DFT results

* spinel Rh₂MgO₄ (space group No. 227): r²SCAN conventional cell volume 623.8 Å³, number of formula units Z 8
* YGa3 (space group Pm-3m): vdW-DF3-opt2 conventional cell volume 76.35 Å³, number of formula units Z 1